Simulation summary

Calculations on the TiVS3 (100) surface (P21/m) (d_slab = 11.4 Å) with PBEsol+DMFT yield an electronic heat capacity coefficient γ of 29.145 mJ/(mol K²).
With r²SCAN, we obtain for Au3InAl (P21/m) an energy above hull of 48 meV/atom, a cohesive energy of 3.51 eV/atom, a states at Fermi level of 0.26 per eV per atom, an unenhanced Sommerfeld coefficient of 3.05 mJ/(mol K²), a density of 12.8 g/cm³ and a formation energy with spin-orbit coupling of -0.269 eV/atom.
Calculations on CaIrGe (Pnma) with r²SCAN yield an energy above hull of 26 meV/atom, a cohesive energy of 5.09 eV/atom, a states at Fermi level of 0.47 per eV per atom, an unenhanced Sommerfeld coefficient of 3.36 mJ/(mol K²), a density of 8.99 g/cm³ and a formation energy with spin-orbit coupling of -0.715 eV/atom.
With r²SCAN, we obtain for MoFe14Ga (Cmmm) an energy above hull of 51 meV/atom, a cohesive energy of 4.60 eV/atom, a states at Fermi level of 0.52 per eV per atom, an unenhanced Sommerfeld coefficient of 19.5 mJ/(mol K²) and a density of 8.15 g/cm³.
Calculations on Ca2ZnSb (Amm2) with r²SCAN+rVV10 yield an energy above hull of 114 meV/atom, a cohesive energy of 3.01 eV/atom, a states at Fermi level of 0.24 per eV per atom, an unenhanced Sommerfeld coefficient of 2.32 mJ/(mol K²), a density of 4.04 g/cm³ and a formation energy with spin-orbit coupling of -0.778 eV/atom.
Calculations on a-SiO2–Y2O3–B2O3 (87 mol% SiO2, 10.2 mol% Y2O3, 2.8 mol% B2O3) with r²SCAN+rVV10 (remark: a learned potential made the glass) yield a vibrational entropy at 300 K of 1.83 k_B per atom and a zero-point energy of 98.9 meV/atom.
Calculations on Fe5Ni6Ga (Immm) with r²SCAN yield an energy above hull of 16 meV/atom, a cohesive energy of 4.65 eV/atom, a states at Fermi level of 0.56 per eV per atom, an unenhanced Sommerfeld coefficient of 15.7 mJ/(mol K²) and a density of 8.56 g/cm³.
With r²SCAN, we obtain for SrGaGe3 (P21/m) an energy above hull of 103 meV/atom, a cohesive energy of 3.54 eV/atom, a states at Fermi level of 0.30 per eV per atom, an unenhanced Sommerfeld coefficient of 3.55 mJ/(mol K²) and a density of 5.20 g/cm³.
With r²SCAN+rVV10, we obtain for rock-salt LuBi (Fm-3m) a vibrational entropy (50 K) of 18.6 J/(mol K), a vibrational entropy (100 K) of 44.2 J/(mol K), a vibrational entropy (200 K) of 76.2 J/(mol K), a vibrational entropy (298 K) of 95.6 J/(mol K), a vibrational entropy (600 K) of 130.2 J/(mol K) and a vibrational entropy (1000 K) of 155.6 J/(mol K).
Calculations on Ti2ZrMoTe8 (P2/m) with PBEsol+DMFT yield an electronic heat capacity coefficient γ of 28.98 mJ/(mol K²).
Calculations on SrTiPd6 (P4/mmm) with r²SCAN yield an energy above hull of 78 meV/atom, a cohesive energy of 4.41 eV/atom, a states at Fermi level of 0.43 per eV per atom, an unenhanced Sommerfeld coefficient of 8.16 mJ/(mol K²) and a density of 9.65 g/cm³.
With PBEsol+DMFT, we obtain for ordered FeCu2Al2.5In1.5 (C2) an electronic heat capacity coefficient γ of 17.199 mJ/(mol K²).
With r²SCAN, we obtain for inverse spinel NiIn2S4 (Imma) an isochoric heat capacity (50 K) of 41.3 J/(mol K), an isochoric heat capacity (100 K) of 94.5 J/(mol K), an isochoric heat capacity (200 K) of 144.2 J/(mol K), an isochoric heat capacity (298 K) of 159.6 J/(mol K), an isochoric heat capacity (600 K) of 170.8 J/(mol K) and an isochoric heat capacity (1000 K) of 172.9 J/(mol K).
Calculations on Y3Ni2Ge7 (Cmmm) with r²SCAN yield an energy above hull of 42 meV/atom, a cohesive energy of 4.70 eV/atom, a states at Fermi level of 0.29 per eV per atom, an unenhanced Sommerfeld coefficient of 8.2 mJ/(mol K²) and a density of 6.75 g/cm³.
Calculations on Ru2GaAl (Fm-3m) with GGA-PBEsol yield a lowest optical phonon at the zone centre (negative if imaginary) of 174.1 cm⁻¹, a mean linear thermal expansion coefficient at 300 K of 8.769 10⁻⁶/K, a mean Grüneisen parameter at 300 K of 2.035, a heat capacity at constant pressure at 300 K of 94.92 J/(mol K) and an entropy at 298.15 K of 115.40 J/(mol K).
Calculations on CaCd2As2 (P-3m1) with PET-OMAD-S (machine-learned potential) yield an entropy at 298.15 K of 201.40 J/(mol K).
Calculations on Sr2ZnN2 (I4/mmm) with r²SCAN yield a vibrational entropy (50 K) of 12.0 J/(mol K), a vibrational entropy (100 K) of 44.5 J/(mol K), a vibrational entropy (200 K) of 100.5 J/(mol K), a vibrational entropy (298 K) of 141.5 J/(mol K), a vibrational entropy (600 K) of 221.5 J/(mol K) and a vibrational entropy (1000 K) of 283.5 J/(mol K).
Calculations on Rb3Mg2PuBr9 (P-3m1) with r²SCAN+rVV10 yield an energy above hull of 53 meV/atom, a cohesive energy of 3.36 eV/atom, a states at Fermi level of 0.05 per eV per atom, an unenhanced Sommerfeld coefficient of 1.6 mJ/(mol K²), a density of 4.27 g/cm³ and a formation energy with spin-orbit coupling of -1.790 eV/atom.
With r²SCAN+rVV10, we obtain for amorphous In70Mg20Sn10 oxide (remark: a learned potential made the glass) a vibrational entropy at 300 K of 2.56 k_B per atom and a zero-point energy of 62.6 meV/atom.
Calculations on ordered BaHf0.875Ti0.125O3 (R-3m) with a learned potential, harmonic, at constant volume, without any electrons' part, on a structure that the potential relaxed and DFT didn't yield a harmonic heat capacity at 298 K by a learned potential of 103.0 J/(mol K).
Calculations on ScHfTi (P-6m2) with r²SCAN yield an energy above hull of 68 meV/atom, a cohesive energy of 4.97 eV/atom, a states at Fermi level of 0.83 per eV per atom, an unenhanced Sommerfeld coefficient of 5.88 mJ/(mol K²), a density of 7.19 g/cm³ and a formation energy with spin-orbit coupling of 0.055 eV/atom.
With r²SCAN, we obtain for Y4O4S3 (Amm2) an isochoric heat capacity (50 K) of 37 J/(mol K), an isochoric heat capacity (100 K) of 108 J/(mol K), an isochoric heat capacity (200 K) of 194 J/(mol K), an isochoric heat capacity (298 K) of 230 J/(mol K), an isochoric heat capacity (600 K) of 262 J/(mol K) and an isochoric heat capacity (1000 K) of 270 J/(mol K).
Calculations on K3NiOs2O9 (P-3m1) with r²SCAN+U yield an energy above hull of 39 meV/atom, a states at Fermi level of 0.17 per eV per atom, an unenhanced Sommerfeld coefficient of 6.1 mJ/(mol K²), a density of 6.47 g/cm³ and a formation energy with spin-orbit coupling of -1.505 eV/atom.
With harmonic phonons (r²SCAN+U, with PBEsol+U's Born charges), we obtain for NiTeO3 (Pnma) a ratio of the lowest phonon gap's upper edge to its lower (1 if there is no gap) by r2SCAN+U of 1.12, a zero-point energy by r2SCAN+U of 60.7 meV per atom, a vibrational entropy at 298 K by r2SCAN+U of 104.0 J/(mol K) and a harmonic heat capacity at 298 K by r2SCAN+U of 99.0 J/(mol K).